First-principles data

We ran DFT-PBEsol on orthorhombic TiRhCoCu intermetallic (space group Pmmm) and found that its cell volume V is 49.41 Å³ and its number of formula units Z is 1. When monoclinic Mo2GeSe6 (space group C2/m) is calculated with rev-vdW-DF2, the conventional cell volume is 394.8 Å³, the number of formula units Z is 2 and the volume per atom is 21.94 Å³. We ran HISS+SOC on tetragonal CdTaNO2 (space group P4mm) and found that its unit-cell volume is 65.19 Å³, its number of formula units Z is 1 and its volume per atom is 13.04 Å³. When rhombohedral YSc2 intermetallic (space group R-3m) is calculated with DFT-r2SCAN, the unit cell volume (hexagonal axes) is 247.1 Å³ and the number of formula units Z is 3. When cubic MgCo6GaC2 (magnesium cobalt gallium carbide) (space group Fm-3m) is calculated with DFT-PBEsol, the cell volume V is 406.9 Å³, the number of atoms in the cell is 40 and the volume per atom is 10.17 Å³. We ran BEEF-vdW on orthorhombic CsAuZnSe2 (cesium gold zinc selenide) (space group Cmme) and found that its conventional cell volume (20 atoms) is 628.7 Å³. When Ce2CoRu3 (space group R-3m) is calculated with DFT-r2SCAN, the unit-cell volume (hexagonal axes, 18 atoms) is 309.6 Å³ and the volume per atom is 17.20 Å³. When rhombohedral MoCu2 intermetallic (space group R-3m) is calculated with DFT-PBEsol, the volume of the conventional unit cell (hexagonal axes, Z = 3) is 116.8 Å³. We ran DFT-PBEsol on cubic ZnHg3Te4 (zinc mercury telluride) (space group P-43m) and found that its unit cell volume is 261.4 Å³ and its number of formula units Z is 1. When cubic ScNi4Zn intermetallic (space group F-43m) is calculated with DFT-PBEsol, the unit cell volume is 295.6 Å³, the number of atoms in the cell is 24 and the volume per atom is 12.32 Å³. We ran BEEF-vdW on β-KrF2 (space group P42/mnm) and found that its unit cell volume (Z = 2) is 133.5 Å³. When hexagonal Ba2Pd7Al12 intermetallic (space group P-6) is calculated with DFT-r2SCAN, the unit cell volume (21 atoms) is 375.5 Å³. We ran DFT-r2SCAN on beta-ZrNCl and found that its cell volume V (hexagonal axes) is 324.2 Å³ and its number of atoms in the cell is 18. We ran r2SCAN+rVV10 on monoclinic YScTe3 (yttrium scandium telluride) (space group P2/m) and found that its volume of the conventional unit cell is 641.4 Å³ and its number of atoms in the cell is 20. When orthorhombic VSe (vanadium selenide) (space group Cmcm) is calculated with PET-OMat-S (machine-learned potential) (remark: doubtful: it relaxed to a cell whose proportions differ from the given one's by over 8%), the cell volume (Z = 4) is 143.5 Å³. When trigonal CoZnOSe (space group P3m1) is calculated with DFT-PBEsol, the unit-cell volume is 62.81 Å³ and the number of formula units Z is 1. We ran SCAN+rVV10 on rhombohedral Hf2Ti3Ir intermetallic (space group R-3m) and found that its unit cell volume (hexagonal axes) is 315.1 Å³ and its number of formula units Z is 3. We ran DFT-r2SCAN on tetragonal CuAs2O6 (space group P42/mnm) and found that its unit-cell volume is 172.8 Å³, its number of atoms in the cell is 18 and its volume per atom is 9.600 Å³. We ran rev-vdW-DF2 on monoclinic RuSe4 (ruthenium selenide) (space group C2/m) and found that its unit cell volume (Z = 2) is 212.3 Å³. When SrZn2Sb2 (space group P-3m1) is calculated with DFT-r2SCAN, the conventional cell volume (Z = 1) is 136.2 Å³. When ScTiCu4Ga2 (space group P4/mmm) is calculated with PET-OMat-S (machine-learned potential), the conventional cell volume (Z = 1) is 118.9 Å³. We ran CHGNet 0.3.0 (machine-learned potential) on tetragonal PrAg2Si2 (praseodymium silver silicide) (space group I4/mmm) and found that its volume of the unit cell (10 atoms) is 196.8 Å³. When orthorhombic PbSn3Ge4 (lead tin germanide) (space group Amm2) is calculated with DFT-PBE, the cell volume V (16 atoms) is 490.6 Å³ and the volume per atom is 30.66 Å³. When tetragonal LaSc5Mg4 intermetallic (space group P4/mmm) is calculated with DFT-r2SCAN, the unit cell volume (Z = 1) is 249.2 Å³ and the volume per atom is 24.92 Å³.